First-principles data

## FeRuIrSi [F4̄3m, No. 216]
r²SCAN results
unscreened intraband plasma energy: 4.17 eV
lowest-energy plasmon: 20.43 eV
solar-weighted absorptance of an optically thick sample: 50 %
luminous transmittance of a 10 nm thick film: 16 %
avg. Im ε_inter for λ from 800 to 2500 nm: 14

## Na₂SnF₆ [P4₂/mnm, No. 136]
r²SCAN results
effective mass of holes in the a–b plane: 7.4 mₑ
m_h* (∥ c): 11 mₑ

## Mg2Co3CrS8 [R-3m]
r2SCAN shifted to the HSE06 gap results
ordinary refractive index at 589 nm: 3.30
c-axis refractive index at 589 nm: 3.19

## AuGa₅Te₈ [C2, No. 5]
HSE results
calculated lowest direct bandgap: 0.58 eV
calculated band gap with SOC: 0.40 eV
calculated SOC-corrected minimum direct gap: 0.40 eV

## Rb₂MnS₃ [Cmce, No. 64]
r2SCAN+rVV10 results
E above hull: 78 meV/atom
atomisation energy per atom: 3.49 eV/atom
volumetric mass density: 3.04 g cm⁻³

## YTiTaO6 [P21/c]
r²SCAN results
Fröhlich polaron coupling constant for holes: 3.51
E_bind of the hole polaron: 291 meV
mean longitudinal optical phonon energy: 79 meV

## SnSb₁₁ [P3m1, No. 156]
r2SCAN+rVV10 results
elastic stiffness constant C11: 90.9 GPa
elastic stiffness constant C12: 32.8 GPa
elastic stiffness constant C13: 23.0 GPa
elastic stiffness constant C33: 39.2 GPa
elastic stiffness constant C44: 22.8 GPa
elastic stiffness constant C14: -9.4 GPa

## SrB₅O₇F₃ [Cmc2₁, No. 36]
r²SCAN results
max. EO coefficient r_ij: 1.31 pm/V
max. electro-optic FOM (n³r): 4.91 pm/V
highest n³r normalized by the relative permittivity in the field direction: 0.95 pm/V